{"compound": "Mn2SiS4 olivine", "method": "hybrid HSE06, Reuss's bound at 300 K", "Reuss bulk modulus B_R at 300 K (HSE06) [GPa]": 56.0}